Simulation summary

DFT (r2SCAN) gives CuMgTi(PO4)3 (R3c) a mean Bader atomic volume of copper of 7.5 Å3, a mean Bader atomic volume of magnesium of 5.1 Å3, a mean Bader atomic volume of titanium of 6.8 Å3, a mean Bader atomic volume of phosphorus of 2.8 Å3 and a mean Bader atomic volume of oxygen of 15.2 Å3.